DFT results

Ta2O3(TeO3)2 [P2_1/c], oxygen vacancy, 4e site, x = 0.28, y = 0.07, z = 0.91, in the growth limit that most favours the defect by r2SCAN with HSE06 band edges (remark: further charges may be stable) → midgap formation energy 0.70 eV
Al2Ge2O7 [C2/c], F on O's site, site 4e at 0 0.67 0.25, in the growth that favours it most by r2SCAN with HSE06 band edges → midgap formation energy 1.15 eV
ordered Ga1.5Al0.5O3 [R-3], interstitial hydrogen atom, in the growth limit that most favours this defect by r2SCAN with HSE06 band edges → midgap formation energy 0.72 eV
KSi2P3 [C2/c], germanium-for-phosphorus substitution, Wyckoff site 8f, x = 0.13, y = 0.19, z = 0.32, optimal growth conditions for forming this defect by r2SCAN with HSE06 band edges → midgap formation energy 1.18 eV
chalcopyrite CuInSe2 [I-42d], copper vacancy, in the growth limit that most favours this defect by r2SCAN with HSE06 band edges → midgap formation energy 0.09 eV
Al2AsP [P-4m2], interstitial As, in the growth that favours it most by r2SCAN with HSE06 band edges (remark: further charges may be stable) → midgap formation energy 3.51 eV
ordered Mg0.5Zn0.5Se [P-4m2], iron-for-magnesium substitution, in the growth limit that most favours this defect by r2SCAN+rVV10 with HSE06 band edges → midgap formation energy 0.26 eV
YAg2GaS4 [P1], silicon-for-gallium substitution, 1a site (0.97, 0.58, 0.57), most favorable growth conditions for the defect by r2SCAN with HSE06 band edges → midgap formation energy 0.38 eV
SrBe2N2 [I4/mcm], N vacancy, in the growth that favours it most by r2SCAN with HSE06 band edges (remark: further charges may be stable) → midgap formation energy 0.58 eV
Ca2ZnO3 [Cmc2_1], nitrogen-for-oxygen substitution, 4a site (0, 0.37, 0.05), most favorable growth conditions for the defect by r2SCAN with HSE06 band edges → midgap formation energy 2.90 eV
Bi4Ti3O12 [Pc], native bismuth interstitial, in the growth limit that most favours this defect by r2SCAN with HSE06 band edges (remark: From another starting structure this defect rearranged the whole cell, so a lower form exists, its energies are upper limits, and its levels may be wrong) → midgap formation energy 3.12 eV
ZnIn2Se2S2 [P1], fluorine-for-selenium substitution, 1a site (0.13, 0.64, 0.73), most favorable growth conditions for the defect by r2SCAN+rVV10 with HSE06 band edges (remark: further charges may be stable) → midgap formation energy 1.01 eV
Tb3CuSiSe7 [P63], Mg on Tb's site, in the growth that favours it most by r2SCAN with HSE06 band edges (remark: further charges may be stable) → midgap formation energy 0.49 eV
ordered GeSe0.5S0.5 [Pmc2_1], arsenic-for-germanium substitution, 2b (0.5 0.36 0.25), allowed μ_i giving the lowest defect E_form by r2SCAN+rVV10 with HSE06 band edges (remark: further charges may be stable) → midgap formation energy 1.04 eV
InAl2Sb3 [Cc], C on Sb's site, site 4a at 0.13 0.26 0.87, in the growth that favours it most by r2SCAN+rVV10 with HSE06 band edges → midgap formation energy 1.74 eV
Hf2ZrPt4Sb4 [I-42m], platinum vacancy, in the growth limit that most favours this defect by r2SCAN with HSE06 band edges → midgap formation energy 1.20 eV
Ba2Si [Pnma], potassium-for-barium substitution, 4c site (0.02, 0.25, 0.17), most favorable growth conditions for this defect by r2SCAN with HSE06 band edges → midgap formation energy 0.69 eV
clinopyroxene ZnSiO3 [C2/c], native oxygen interstitial, in the growth limit that most favours this defect by r2SCAN with HSE06 band edges → midgap formation energy 2.83 eV
PtIn6Ge2O9 [Fm-3m], native oxygen interstitial, in the growth limit that most favours this defect by r2SCAN with HSE06 band edges → midgap formation energy 2.66 eV
ZnAl2Se4 [I-4], fluorine-for-selenium substitution, in the growth limit that most favours this defect by r2SCAN with HSE06 band edges (remark: further charges may be stable) → midgap formation energy 1.25 eV
ordered Mg0.2Cd0.8Se [I-4], interstitial hydrogen atom, in the growth limit that most favours this defect by r2SCAN+rVV10 with HSE06 band edges → midgap formation energy 1.49 eV
Lu2Si2O7 [C2/m], silicon vacancy, in the growth limit that most favours this defect by r2SCAN with HSE06 band edges → midgap formation energy 6.19 eV
Y4Al2O9 [P21/c], N on O's site, site 4e at 0.11 0.74 0.54, in the growth that favours it most by r2SCAN with HSE06 band edges → midgap formation energy 1.74 eV
MgCoBO4 [Pnma], aluminum-for-magnesium substitution, in the growth limit that most favours this defect by r2SCAN with HSE06 band edges → midgap formation energy 0.23 eV